DFT results

[PBE0] cubic CrAlRb2F6 (No. 225): PBE0 band gap = 2.28 eV